SrAg2MnV2O8 (C2/c); r2SCAN+U; magnetic moment 5.00 μB/formula unit
Eu2Mo3O12 (Pba2); r²SCAN; magnetic moment 12.00 μB per formula unit
orthorhombic NbNiB2 (Pnma, No. 62); GGA-PBE; magnetic moment 0.00 μB/formula unit
orthorhombic WBI2Cl4 (Pmm2, No. 25); r2SCAN+D4; net magnetic moment 0.00 μB per formula unit
Zn15PtO16 (Cm); GGA-PBEsol; net magnetic moment 0.00 μB/formula unit
orthorhombic LaMn2NiIn6 (Pmmn, No. 59); GGA-PBE; magnetic moment 0.00 μB per formula unit
cubic Mg3FeO4 (Pm-3m, No. 221); r²SCAN (remark: other calculations of this phase find no net moment); net magnetic moment per formula unit 4.0 μB
tetragonal Cr2FePt9 (P4/mmm, No. 123); GGA-PBEsol; magnetic moment 9.93 μB per formula unit
Lu2CdTiO6 (Cm); r²SCAN; net magnetic moment 0.00 μB/formula unit
tetragonal KPd2Sb2 (I4/mmm, No. 139); r²SCAN; total magnetic moment per formula unit 0.00 μB
orthorhombic CuGa3O6 (Pmna, No. 53); r²SCAN; total magnetic moment 0.00 μB per formula unit
Ag2InAlTe4 (Pmn21); r²SCAN; magnetic moment 0.00 μB/formula unit
monoclinic Li2NiFe2O5 (C2/m, No. 12); r2SCAN+U; magnetic moment 0.97 μB per formula unit
tetragonal LiMgMn2Te4 (I-4, No. 82); r²SCAN; net moment 9.00 μB per formula unit
tetragonal Ga2GeS (I-42d, No. 122); HSE; total magnetic moment per formula unit 0.00 μB
TlAuSe (C2/m); r2SCAN+rVV10; net moment 0.00 μB per formula unit
orthorhombic KGe7As8P3 (Pmc2_1, No. 26); r2SCAN+rVV10; net moment per formula unit 0.00 μB
rhombohedral Cs3Hg6Tl (R-3m, No. 166); r²SCAN; magnetic moment 0.00 μB/formula unit
monoclinic LaBiO4 (P2_1/c, No. 14); r²SCAN; total spin moment 0.00 μB/formula unit
monoclinic Ba8SrMg2 (C2/m, No. 12); r²SCAN; total magnetic moment 1.11 μB/formula unit
Mo3VSe8 (P-6m2); LDA; total spin moment 0.44 μB per formula unit
orthorhombic TlCdCl3 (Pnma, No. 62); r2SCAN+rVV10; magnetic moment per formula unit 0.00 μB
tetragonal CoPdNi2N (P4/mmm, No. 123); WC; total spin moment 3.01 μB/formula unit
Mn2Ni3 (R-3m); SOGGA11 (remark: doubtful: the run may have ended in a false, metastable or unconverged electronic or spin state); net magnetic moment 0.00 μB per formula unit